{"compound": "GeO2", "space_group": "P1", "method": "r2SCAN+D3(BJ)-ATM", "volume of the conventional unit cell (Z = 4) [Å³]": 232.3, "volume per atom [Å³]": 19.36}
{"compound": "CsCl-type CoAl", "method": "PET-OMat-S (machine-learned potential)", "volume of the conventional unit cell [Å³]": 23.18, "number of formula units Z": 1}
{"compound": "KHf4N5", "space_group": "R-3m, #166", "method": "r2SCAN meta-GGA", "volume of the conventional unit cell (hexagonal axes) [Å³]": 387.9, "number of atoms in the cell": 30, "volume per atom [Å³]": 12.93}
{"compound": "Au3BiSe4", "space_group": "C2/m", "method": "AM05", "volume of the conventional unit cell (16 atoms) [Å³]": 363.9, "volume per atom [Å³]": 22.75}
{"compound": "BaCeN2", "space_group": "P6_3/mmc, #194", "method": "MACE-MPA-0 (machine-learned potential)", "volume of the conventional unit cell (Z = 2) [Å³]": 152.1}
{"compound": "Cu4CoSnSiS7", "space_group": "P1", "method": "GGA-PBEsol", "remark": "not the ground state", "volume of the conventional unit cell [Å³]": 251.4, "number of atoms in the cell": 14}
{"compound": "Ba6SiGeO2", "space_group": "P4/mmm, #123", "method": "HSE06 hybrid DFT", "volume of the conventional unit cell [Å³]": 308.7, "number of formula units Z": 1}
{"compound": "Cu3Si4O10(OH)2", "space_group": "C2/c, #15", "method": "r2SCAN+U+rVV10", "volume of the conventional unit cell [Å³]": 903.0, "number of atoms in the cell": 84}
{"compound": "RbKMg6Cd2P6", "space_group": "Fmm2", "method": "HSE06 hybrid DFT", "volume of the conventional unit cell [Å³]": 1560, "number of formula units Z": 4, "volume per atom [Å³]": 24.38}
{"compound": "SeOCl2", "space_group": "P2_1/m, #11", "method": "rev-vdW-DF2", "volume of the conventional unit cell [Å³]": 191.5, "number of atoms in the cell": 8}
{"compound": "Mg2Ni3Ga", "space_group": "R-3m, #166", "method": "r2SCAN meta-GGA", "volume of the conventional unit cell (hexagonal axes) [Å³]": 243.5, "number of formula units Z": 3, "volume per atom [Å³]": 13.53}
{"compound": "PbSnSSe", "space_group": "R-3m, #166", "method": "MACE-MPA-0 (machine-learned potential)", "volume of the conventional unit cell (hexagonal axes) [Å³]": 662.0, "number of atoms in the cell": 24}
{"compound": "InGaP2", "space_group": "Pmn21", "method": "GFN1-xTB (tight binding)", "volume of the conventional unit cell (8 atoms) [Å³]": 192.2}
{"compound": "Sr3PbF8", "space_group": "I4/mmm, #139", "method": "r2SCAN meta-GGA", "volume of the conventional unit cell [Å³]": 395.0, "number of formula units Z": 2, "volume per atom [Å³]": 16.46}
{"compound": "Ag2CdGeTeS3", "space_group": "P1, #1", "method": "HSE06 hybrid DFT", "volume of the conventional unit cell (Z = 1) [Å³]": 203.0, "volume per atom [Å³]": 25.38}
{"compound": "Ti4InSiC2", "space_group": "P-6m2, #187", "method": "MS1", "volume of the conventional unit cell [Å³]": 111.7, "number of atoms in the cell": 8}
{"compound": "Li5F2", "space_group": "R-3m, #166", "method": "r2SCAN+rVV10", "volume of the conventional unit cell (hexagonal axes, Z = 3) [Å³]": 268.8}
{"compound": "TiRu2O6", "space_group": "Cmmm, #65", "method": "r2SCAN meta-GGA", "volume of the conventional unit cell (36 atoms) [Å³]": 378.4, "volume per atom [Å³]": 10.51}
{"compound": "In2AuGaP4", "space_group": "Pmm2, #25", "method": "PET-MAD-S 1.6 (machine-learned potential)", "volume of the conventional unit cell [Å³]": 184.7, "number of atoms in the cell": 8, "volume per atom [Å³]": 23.09}
{"compound": "NaBiTi2O6", "space_group": "P4mm, #99", "method": "AM05", "remark": "doubtful: it relaxed to a cell whose proportions differ from the given one's by over 8%", "volume of the conventional unit cell (Z = 1) [Å³]": 121.5, "volume per atom [Å³]": 12.15}
{"compound": "Zn2Al7", "space_group": "P-31m, #162", "method": "r2SCAN+D3(BJ)", "volume of the conventional unit cell [Å³]": 138.6, "number of atoms in the cell": 9}
{"compound": "LaCF", "space_group": "C2/m, #12", "method": "r2SCAN meta-GGA", "volume of the conventional unit cell [Å³]": 199.0, "number of formula units Z": 4, "volume per atom [Å³]": 16.58}
{"compound": "NaSbS2", "space_group": "C2/m", "method": "r2SCAN+rVV10", "volume of the conventional unit cell (16 atoms) [Å³]": 366.4}
{"compound": "BaCu3Te3", "space_group": "P6_3/m, #176", "method": "r2SCAN+rVV10", "volume of the conventional unit cell [Å³]": 386.5, "number of atoms in the cell": 14, "volume per atom [Å³]": 27.61}